First-principles data

We ran r²SCAN on NbTi₃N₄ (R3̄m, No. 166) and found that its unit cell volume (hexagonal axes) is 469.0 Å³ and its number of formula units Z is 6.
We ran r²SCAN on SnSiO₄ (P4̄2₁m, No. 113) and found that its conventional cell volume is 118.1 Å³, its number of formula units Z is 2 and its volume per atom is 9.844 Å³.
When InTiRu₂ (Fm3̄m, No. 225) is calculated with r²SCAN, the volume of the unit cell (16 atoms) is 246.4 Å³ and the volume per atom is 15.40 Å³.
When FeOCl-type TiNI is calculated with r²SCAN+rVV10, the cell volume V (Z = 2) is 124.9 Å³ and the volume per atom is 20.81 Å³.